Simulation summary

| Crystal | Space group | System | Method | Remark | Highest zone-center phonon frequency [cm-1] |
|---|---|---|---|---|---|
| HfMnGa | I4mm | - | r²SCAN | without LO-TO splitting | 239 |
| W5Ge3 | I4/mcm | - | r²SCAN | without LO-TO splitting | 317 |
| L10 MnAl | - | -2.4% biaxial strain parallel to (110), zero out-of-plane strain | GGA-PBEsol | without LO-TO splitting | 377 |
| MgHgTe2 | P3m1 | at p = 2 GPa | GGA-PBEsol | without LO-TO splitting | 263 |
| CdSnS2 | P4/mmm | - | GGA-PBEsol | without LO-TO splitting | 202 |
| NbPO5 | P4/nmm | +0.8% biaxial strain in the (100) plane | r²SCAN | without LO-TO splitting | 1168 |
| Nb6InBi | Pm-3 | - | HSE | without LO-TO splitting | 205 |
| antiperovskite Gd3AlC | - | -3.6% equibiaxial strain in (001) | GGA-PBEsol | without LO-TO splitting | 347 |
| Po2Bi2S | R-3m | - | PET-MAD-S 1.6+D3(BJ) (machine-learned potential) | without LO-TO splitting | 167 |
| LaSc4 | I4/mmm | +2.4% strain along [001], no Poisson relaxation | GGA-PBEsol | without LO-TO splitting | 197 |
| MgLu2Zn | P4/mmm | fixed MgLa2Zn cell | r²SCAN | without LO-TO splitting | 160 |
| SnCl3Br | Pmn2_1 | at p = 1.5 GPa | r2SCAN+D3(BJ) | without LO-TO splitting | 391 |